Calculated properties

Zr2HfN [P63/mmc]
functional: PET-OMAD-S (machine-learned potential)
ΔEf: -1.00 eV per atom

MgCrO3 [Pnma]
functional: r2SCAN+U
modulus of the chromium nuclear quadrupole coupling e²Qq/h: 22.0 MHz
highest Cr NQR frequency: 12.4 MHz

Co2SbTe [P-6m2]
functional: DFT-r2SCAN
maximum atomic magnetic moment μ_max: 1.50 μB
magnetization: 0.43 T
absolute value of the spin polarization at EF: 46 %
energy gain of the FM state over the most stable alternative spin configuration: 38 meV per magnetic atom

K2Mg5In3 [I4/mmm]
functional: DFT-r2SCAN
partial DOS of In 5s states at EF per eV and In atom: 0.035
partial DOS of In 5p states at EF per eV and In atom: 0.78